scandium tantalate (ScTaO₄) in I-4m2, #119 | r2SCAN | unit cell volume: 157.8 Å³ | number of atoms in the cell: 12